Simulation summary

r²SCAN with independent particles and HSE06's gap, at 589 nm gives LiMoO6As [Pna21] a birefringence Δn at 589 nm for a photon energy below the direct gap of 0.126 and a refractive index at 589 nm (for photon energies below the direct gap) of 1.92.
r²SCAN with independent particles and HSE06's gap, at 589 nm gives K2O2 [Cmce] a birefringence Δn at 589 nm for a photon energy below the direct gap of 0.116 and a refractive index at 589 nm (for photon energies below the direct gap) of 1.59.